According to GGA-PBEsol, antiperovskite AlSc3C (space group Pm-3m, #221) has a conventional cell volume of 89.15 Å³ and a number of atoms in the cell of 5.